a learned potential, harmonic, on a structure that the potential relaxed and DFT didn't run on K1 N1 O5 Pd1 (P3, trigonal) finished: vibrational entropy at 298 K by a learned potential = 165.6 J/(mol K)